With HSE06, we obtain for YCuTe2 (P63mc) a total spin moment of 0.00 μB/formula unit. Calculations on tetragonal MgFe(SeO₄)₂ (I4̄m2, no. 119) with r²SCAN+U yield a total spin moment of 0.00 μB/formula unit.